Calculated properties

Pd-Ni-In-Bi compound PdNiInBi (P4mm); hybrid DFT (HSE06); density of states N(E) averaged over approximately EF ± 0.2 eV 0.331 states/eV per atom; ⟨vF⟩ 7.383 10⁵ m/s